First-principles data

[self-consistent phonons (a learned potential corrected by r2SCAN+rVV10, on DFT's structure as the potential relaxed it when warm)] Cs2TeS3 (space group P21/c), temperature: 300: minimum static SCPH frequency in the supercell at 300 K with a machine-learned potential corrected to r2SCAN = 9 1/cm, lowest cell-doubling ω_static (SCPH, 300 K, r2SCAN-corrected MLP) = 9 1/cm, lowest static optical phonon frequency at Γ (SCPH, r²SCAN-corrected potential, 300 K) = 15 1/cm, σ^A (300 K, SCPH, r²SCAN+rVV10-corrected ML potential) = 0.34, vibrational contribution to the free energy at 300 K by SCPH with an interatomic potential corrected to the r2SCAN level = -59.0 meV atom⁻¹, SCPH vibrational entropy S_vib at 300 K (r2SCAN-corrected potential) = 272.4 J/(mol K)
[r2SCAN, quasi-harmonic to first order, at constant pressure, with the electrons' part, if any] Ir1 Mg1 Sn1 (space group #216): constant-pressure heat capacity Cp at 300 K computed with the r2SCAN functional = 72.6 J/(mol K)
[PET-OMAD-S (machine-learned potential)] ordered K2Se0.5S0.5 (space group #123): isotropically averaged linear thermal expansion coefficient (TEC) at 300 K = 27.38 ppm/°C, Grüneisen constant γ at 300 K = 1.304, isobaric heat capacity Cp at T = 300 K = 75.21 J/(mol K), entropy at 298.15 K = 126.63 J/(mol K)
[PBEsol, harmonic, at constant volume] Li2 P2 Ta1 (space group #164): harmonic Cv(298 K) from PBEsol = 104.0 J/(mol K)
[PET-OMAD-S (machine-learned potential)] InGa2AlP4 (space group P-42m): frequency of the lowest Γ-point optical mode (negative values denote imaginary frequencies) = 69.79 1/cm, isotropically averaged linear thermal expansion coefficient (TEC) at 300 K = 4.027 ppm/°C, Grüneisen constant γ at 300 K = 0.541, isobaric heat capacity Cp at T = 300 K = 175.36 J/(mol K), entropy at 298.15 K = 219.92 J/(mol K)
[PET-OMAD-S (machine-learned potential)] perovskite-type LaRh3B: frequency of the lowest Γ-point optical mode (negative values denote imaginary frequencies) = 111.4 1/cm, isotropically averaged linear thermal expansion coefficient (TEC) at 300 K = 8.350 ppm/°C, Grüneisen constant γ at 300 K = 1.668, isobaric heat capacity Cp at T = 300 K = 113.25 J/(mol K), entropy at 298.15 K = 165.95 J/(mol K)
[PET-OMAD-S (machine-learned potential)] C1 In1 Lu3 (space group #221): frequency of the lowest Γ-point optical mode (negative values denote imaginary frequencies) = 82.86 1/cm, isotropically averaged linear thermal expansion coefficient (TEC) at 300 K = 8.702 ppm/°C, Grüneisen constant γ at 300 K = 1.277, isobaric heat capacity Cp at T = 300 K = 115.95 J/(mol K), entropy at 298.15 K = 191.05 J/(mol K)
[DFT-PBEsol] HfZrNi2Sn2 (space group P-4m2): isotropically averaged linear thermal expansion coefficient (TEC) at 300 K = 7.981 ppm/°C, Grüneisen constant γ at 300 K = 1.563, isobaric heat capacity Cp at T = 300 K = 142.44 J/(mol K), entropy at 298.15 K = 191.94 J/(mol K)
[DFT-PBEsol] Co2 Hf1 Si2 (space group #139): frequency of the lowest Γ-point optical mode (negative values denote imaginary frequencies) = 142.8 1/cm, isotropically averaged linear thermal expansion coefficient (TEC) at 300 K = 7.604 ppm/°C, Grüneisen constant γ at 300 K = 1.710, isobaric heat capacity Cp at T = 300 K = 108.85 J/(mol K), entropy at 298.15 K = 122.00 J/(mol K)
[r2SCAN+U, harmonic] Be1 Co2 O4 (space group #227): first phononic bandgap edge ratio f_upper/f_lower from r2SCAN+U (1 when there is no gap) = 1, zero-point energy (r2SCAN+U) = 94.6 meV atom⁻¹, lattice vibrational entropy at 298 K from r²SCAN+U harmonic phonons = 70.0 J/(mol K)
[r2SCAN+rVV10, harmonic, at constant volume] Cs2 I6 Te1 (space group #225): CV(298 K) from r2SCAN harmonic phonons = 222.3 J/(mol K)
[PET-OMAD-S (machine-learned potential)] In1 N1 (space group #36): isotropically averaged linear thermal expansion coefficient (TEC) at 300 K = 4.342 ppm/°C, Grüneisen constant γ at 300 K = 0.803, isobaric heat capacity Cp at T = 300 K = 39.52 J/(mol K), entropy at 298.15 K = 47.00 J/(mol K) [experiment: In1 N1 (P63mc): standard entropy 44 J/(mol K) (298 K); In1 N1 (wurtzite, P63mc): linear thermal expansion coefficient 3.8 10⁻⁶/K (298 K), heat capacity 41.8 J/(mol K) (300 K)]
[harmonic phonons (r2SCAN+rVV10, with PBEsol's Born charges)] Cl1 Gd1 O1 (space group #166): ratio of upper to lower edge energy of the lowest-energy phonon gap with the r2SCAN meta-GGA (taken as 1 if gapless) = 1.19, zero-point energy EZP from r2SCAN phonons = 45.5 meV atom⁻¹, DFT (r2SCAN) vibrational entropy at T = 298 K = 80.7 J/(mol K), CV(298 K) from r2SCAN harmonic phonons = 65.1 J/(mol K)
[PET-OMAD-S (machine-learned potential)] zinc-blende InSb (space group F-43m): isotropically averaged linear thermal expansion coefficient (TEC) at 300 K = 0.234 ppm/°C, Grüneisen constant γ at 300 K = 0.028, isobaric heat capacity Cp at T = 300 K = 48.34 J/(mol K), entropy at 298.15 K = 87.70 J/(mol K) [experiment: linear thermal expansion coefficient 4.67 10⁻⁶/K, Grüneisen parameter 0.5 (298 K), heat capacity 49.1 J/(mol K) (zincblende, 273 K), standard entropy 20.95 cal/(mol K) (298 K)]
[DFT (LDA)] F1 K1 (space group #225): isotropically averaged linear thermal expansion coefficient (TEC) at 300 K = 25.69 ppm/°C, Grüneisen constant γ at 300 K = 1.524, isobaric heat capacity Cp at T = 300 K = 48.28 J/(mol K), entropy at 298.15 K = 61.94 J/(mol K) [experiment: linear thermal expansion coefficient 31.7 10⁻⁶/K (NaCl structure, 300 K, dilatometer), Grüneisen parameter 1.48 (expansion), heat capacity 50.28 J/(mol K) (298 K), standard entropy 66.57 J/(mol K) (298 K)]
[DFT-PBEsol] B1 Ga1 P2 (space group #160): entropy at 298.15 K = 73.44 J/(mol K)
[DFT-PBEsol] CaMg2Bi2 (space group P-3m1), at 4 GPa: entropy at 298.15 K = 188.15 J/(mol K)
[DFT-PBEsol] Al1 Cd1 In1 Se4 (space group #82): average high-frequency dielectric constant = 7.340, isotropically averaged linear thermal expansion coefficient (TEC) at 300 K = 9.018 ppm/°C, Grüneisen constant γ at 300 K = 0.610, isobaric heat capacity Cp at T = 300 K = 165.06 J/(mol K), entropy at 298.15 K = 267.12 J/(mol K), long-wavelength refractive index n∞ averaged over polarisation directions = 2.709
[PET-OMat, harmonic (on a structure that the potential relaxed and DFT didn't)] TiFeH3 (space group Cmcm), element: H: upper-to-lower edge frequency ratio of the lowest phonon band gap (machine-learning potential, 1 if no gap) = 2.26, MLIP zero-point energy E_ZPE = 140.3 meV atom⁻¹, vibrational entropy at 298 K from a machine-learning potential = 62.5 J/(mol K), harmonic heat capacity at 298 K by a learned potential = 61.0 J/(mol K), MLIP-predicted mean hydrogen phonon frequency = 1123 1/cm, rms displacement of H along one axis at 298 K from a machine-learned potential = 0.141 angstrom
[DFT-PBEsol] Br4 K2 Pd1 (space group #123): entropy at 298.15 K = 324.66 J/(mol K)
[r2SCAN, harmonic, at constant volume] La1 Pt2 Si2 (space group #129): CV(298 K) from r2SCAN harmonic phonons = 115.5 J/(mol K)
[r2SCAN, quasi-harmonic to first order, at constant pressure, with the electrons' part, if any] Ba1 Cu2 S2 (space group #139): constant-pressure heat capacity Cp at 300 K computed with the r2SCAN functional = 125.5 J/(mol K)
[r2SCAN+U, harmonic] ZnCo2O4 (space group Fd-3m): first phononic bandgap edge ratio f_upper/f_lower from r2SCAN+U (1 when there is no gap) = 1, zero-point energy (r2SCAN+U) = 82.6 meV atom⁻¹, lattice vibrational entropy at 298 K from r²SCAN+U harmonic phonons = 95.2 J/(mol K)
[PBEsol, quasi-harmonic to first order, at constant pressure, with the electrons' part, if any] Cu2Mg2Se2S (space group R3m): Cp at 300 K (PBEsol) = 170.8 J/(mol K)